DFT results

compound; space group; theory; result
monoclinic Sn3IrS8; C2/m; r2SCAN+rVV10; "energy above the convex hull 35 meV atom⁻¹; atomisation energy per atom 4.04 eV per atom; density of states at the Fermi energy 0.40 per eV per atom; bare Sommerfeld coefficient 11.3 mJ/(mol K²); D_calc 5.29 g/cm³; heat of formation with spin-orbit effects included -0.486 eV per atom"
tetragonal Cs3In2Cl7; I4/mmm; r2SCAN+rVV10; "energy above the convex hull 72 meV atom⁻¹; atomisation energy per atom 3.24 eV per atom; density of states at the Fermi energy 0.16 per eV per atom; bare Sommerfeld coefficient 4.7 mJ/(mol K²); D_calc 3.66 g/cm³"
tetragonal Mg4InSn4; I4/m; r2SCAN meta-GGA; "energy above the convex hull 167 meV atom⁻¹; atomisation energy per atom 2.48 eV per atom; density of states at the Fermi energy 0.45 per eV per atom; bare Sommerfeld coefficient 9.63 mJ/(mol K²); D_calc 5.24 g/cm³; heat of formation with spin-orbit effects included -0.007 eV per atom"
Y3RhIn3Ge2; P-62m; r2SCAN meta-GGA; "energy above the convex hull 0.0 meV atom⁻¹; atomisation energy per atom 4.48 eV per atom; density of states at the Fermi energy 0.25 per eV per atom; bare Sommerfeld coefficient 5.31 mJ/(mol K²); D_calc 7.24 g/cm³"
rhombohedral Ca2Mg2Ni15; R-3m; r2SCAN meta-GGA; "energy above the convex hull 33 meV atom⁻¹; atomisation energy per atom 4.14 eV per atom; density of states at the Fermi energy 0.95 per eV per atom; bare Sommerfeld coefficient 42.4 mJ/(mol K²); D_calc 6.85 g/cm³"
orthorhombic HfAu2Zn8; Immm; r2SCAN meta-GGA; "energy above the convex hull 76 meV atom⁻¹; atomisation energy per atom 2.41 eV per atom; density of states at the Fermi energy 0.26 per eV per atom; bare Sommerfeld coefficient 6.7 mJ/(mol K²); D_calc 10.35 g/cm³; heat of formation with spin-orbit effects included -0.150 eV per atom"
tetragonal Y2Cu3Zn5; P-4m2; r2SCAN meta-GGA; "energy above the convex hull 80 meV atom⁻¹; atomisation energy per atom 3.00 eV per atom; density of states at the Fermi energy 0.52 per eV per atom; bare Sommerfeld coefficient 12.2 mJ/(mol K²); D_calc 6.84 g/cm³"
monoclinic Y2MgAg6; C2/m; r2SCAN meta-GGA; "energy above the convex hull 69 meV atom⁻¹; atomisation energy per atom 3.22 eV per atom; density of states at the Fermi energy 0.49 per eV per atom; bare Sommerfeld coefficient 10.35 mJ/(mol K²); D_calc 7.69 g/cm³"
rhombohedral RbLi2Au2Sb2; R-3m; r2SCAN+rVV10; "energy above the convex hull 0.0 meV atom⁻¹; atomisation energy per atom 3.03 eV per atom; density of states at the Fermi energy 0.16 per eV per atom; bare Sommerfeld coefficient 2.66 mJ/(mol K²); D_calc 7.10 g/cm³; heat of formation with spin-orbit effects included -0.565 eV per atom"
Li2Sr2Ge3; Cmcm; r2SCAN meta-GGA; "energy above the convex hull 17 meV atom⁻¹; atomisation energy per atom 3.20 eV per atom; density of states at the Fermi energy 0.39 per eV per atom; bare Sommerfeld coefficient 6.44 mJ/(mol K²); D_calc 4.13 g/cm³"
orthorhombic La3RhSn; Amm2; r2SCAN meta-GGA; "energy above the convex hull 65 meV atom⁻¹; atomisation energy per atom 4.85 eV per atom; density of states at the Fermi energy 0.53 per eV per atom; bare Sommerfeld coefficient 6.30 mJ/(mol K²); D_calc 6.88 g/cm³; heat of formation with spin-orbit effects included -0.748 eV per atom"
Ti5NbGa4; P4/mmm; r2SCAN meta-GGA; "energy above the convex hull 117 meV atom⁻¹; atomisation energy per atom 4.51 eV per atom; density of states at the Fermi energy 0.56 per eV per atom; bare Sommerfeld coefficient 13.1 mJ/(mol K²); D_calc 6.32 g/cm³"
tetragonal ZnGa5; P4/mmm; r2SCAN meta-GGA; "energy above the convex hull 128 meV atom⁻¹; atomisation energy per atom 2.48 eV per atom; density of states at the Fermi energy 0.32 per eV per atom; bare Sommerfeld coefficient 4.50 mJ/(mol K²); D_calc 6.67 g/cm³"
monoclinic Ca2AuP2; C2/m; r2SCAN meta-GGA; "energy above the convex hull 85 meV atom⁻¹; atomisation energy per atom 3.91 eV per atom; density of states at the Fermi energy 0.08 per eV per atom; bare Sommerfeld coefficient 0.95 mJ/(mol K²); D_calc 5.16 g/cm³; heat of formation with spin-orbit effects included -1.047 eV per atom"
orthorhombic PuNiC2; Amm2; r2SCAN meta-GGA; "energy above the convex hull 0.0 meV atom⁻¹; atomisation energy per atom 6.01 eV per atom; density of states at the Fermi energy 0.46 per eV per atom; bare Sommerfeld coefficient 4.36 mJ/(mol K²); D_calc 10.69 g/cm³; heat of formation with spin-orbit effects included -0.225 eV per atom"
tetragonal Mg2TiIr5B2; P4/mbm; r2SCAN meta-GGA; "energy above the convex hull 8 meV atom⁻¹; atomisation energy per atom 6.27 eV per atom; density of states at the Fermi energy 0.21 per eV per atom; bare Sommerfeld coefficient 4.9 mJ/(mol K²); D_calc 13.59 g/cm³; heat of formation with spin-orbit effects included -0.639 eV per atom"
monoclinic La4SnSbTe2; P2/m; r2SCAN+rVV10; "energy above the convex hull 2 meV atom⁻¹; atomisation energy per atom 5.11 eV per atom; density of states at the Fermi energy 0.30 per eV per atom; bare Sommerfeld coefficient 5.68 mJ/(mol K²); D_calc 6.30 g/cm³; heat of formation with spin-orbit effects included -1.587 eV per atom"
MnCu7; Fm-3m; r2SCAN meta-GGA; "energy above the convex hull 37 meV atom⁻¹; atomisation energy per atom 3.80 eV per atom; density of states at the Fermi energy 0.33 per eV per atom; bare Sommerfeld coefficient 6.24 mJ/(mol K²); D_calc 8.72 g/cm³"
Y3Rh9Si2Bi3; P-62m; r2SCAN meta-GGA; "energy above the convex hull 14 meV atom⁻¹; atomisation energy per atom 5.29 eV per atom; density of states at the Fermi energy 0.41 per eV per atom; bare Sommerfeld coefficient 16.5 mJ/(mol K²); D_calc 10.35 g/cm³; heat of formation with spin-orbit effects included -0.703 eV per atom"
orthorhombic MnFeCuGe2; Pmma; r2SCAN meta-GGA; "energy above the convex hull 72 meV atom⁻¹; atomisation energy per atom 3.93 eV per atom; density of states at the Fermi energy 0.45 per eV per atom; bare Sommerfeld coefficient 5.35 mJ/(mol K²); D_calc 7.64 g/cm³"
tetragonal BaRuAs; P4/nmm; r2SCAN+rVV10; "energy above the convex hull 150 meV atom⁻¹; atomisation energy per atom 4.76 eV per atom; density of states at the Fermi energy 0.62 per eV per atom; bare Sommerfeld coefficient 4.38 mJ/(mol K²); D_calc 6.08 g/cm³"
monoclinic YRuGa4; P2_1/m; r2SCAN meta-GGA; "energy above the convex hull 92 meV atom⁻¹; atomisation energy per atom 4.14 eV per atom; density of states at the Fermi energy 0.36 per eV per atom; bare Sommerfeld coefficient 5.04 mJ/(mol K²); D_calc 7.36 g/cm³"
hexagonal LaRh6Sn4; P-6m2; r2SCAN meta-GGA; "energy above the convex hull 14 meV atom⁻¹; atomisation energy per atom 5.10 eV per atom; density of states at the Fermi energy 0.38 per eV per atom; bare Sommerfeld coefficient 9.8 mJ/(mol K²); D_calc 10.08 g/cm³; heat of formation with spin-orbit effects included -0.589 eV per atom"
hexagonal HfZrGe; P-62m; r2SCAN meta-GGA; "energy above the convex hull 0.0 meV atom⁻¹; atomisation energy per atom 6.08 eV per atom; density of states at the Fermi energy 0.43 per eV per atom; bare Sommerfeld coefficient 3.03 mJ/(mol K²); D_calc 9.55 g/cm³; heat of formation with spin-orbit effects included -0.767 eV per atom"
trigonal LaScPt2Ga2; P-3m1; r2SCAN meta-GGA; "energy above the convex hull 0.0 meV atom⁻¹; atomisation energy per atom 5.32 eV per atom; density of states at the Fermi energy 0.56 per eV per atom; bare Sommerfeld coefficient 7.98 mJ/(mol K²); D_calc 9.90 g/cm³; heat of formation with spin-orbit effects included -1.146 eV per atom"
monoclinic Ti2Nb4C3As3; C2/c; r2SCAN meta-GGA; "energy above the convex hull 0.0 meV atom⁻¹; atomisation energy per atom 6.42 eV per atom; density of states at the Fermi energy 0.25 per eV per atom; bare Sommerfeld coefficient 7.0 mJ/(mol K²); D_calc 7.21 g/cm³"
hexagonal Th2AuSi3; P-6m2; r2SCAN meta-GGA; "energy above the convex hull 0.0 meV atom⁻¹; atomisation energy per atom 5.69 eV per atom; density of states at the Fermi energy 0.36 per eV per atom; bare Sommerfeld coefficient 5.16 mJ/(mol K²); D_calc 9.69 g/cm³; heat of formation with spin-orbit effects included -0.824 eV per atom"
orthorhombic Mo12Ga2AlSi; Pmmm; r2SCAN meta-GGA; "energy above the convex hull 2 meV atom⁻¹; atomisation energy per atom 5.34 eV per atom; density of states at the Fermi energy 0.47 per eV per atom; bare Sommerfeld coefficient 17.9 mJ/(mol K²); D_calc 9.34 g/cm³"
orthorhombic Na3PtSb2; Immm; r2SCAN+rVV10; "energy above the convex hull 31 meV atom⁻¹; atomisation energy per atom 3.04 eV per atom; density of states at the Fermi energy 0.26 per eV per atom; bare Sommerfeld coefficient 3.72 mJ/(mol K²); D_calc 5.67 g/cm³; heat of formation with spin-orbit effects included -0.513 eV per atom"
tetragonal Sr2Au4SnSb3; P-4m2; r2SCAN+rVV10; "energy above the convex hull 58 meV atom⁻¹; atomisation energy per atom 3.68 eV per atom; density of states at the Fermi energy 0.34 per eV per atom; bare Sommerfeld coefficient 8.0 mJ/(mol K²); D_calc 9.53 g/cm³; heat of formation with spin-orbit effects included -0.584 eV per atom"
monoclinic Na3Ag2Sn4; C2/m; r2SCAN meta-GGA; "energy above the convex hull 4 meV atom⁻¹; atomisation energy per atom 2.65 eV per atom; density of states at the Fermi energy 0.18 per eV per atom; bare Sommerfeld coefficient 3.78 mJ/(mol K²); D_calc 5.57 g/cm³; heat of formation with spin-orbit effects included -0.205 eV per atom"
tetragonal Sc2IrIn8; P4/mmm; r2SCAN meta-GGA; "energy above the convex hull 0.0 meV atom⁻¹; atomisation energy per atom 3.52 eV per atom; density of states at the Fermi energy 0.37 per eV per atom; bare Sommerfeld coefficient 9.7 mJ/(mol K²); D_calc 8.15 g/cm³; heat of formation with spin-orbit effects included -0.397 eV per atom"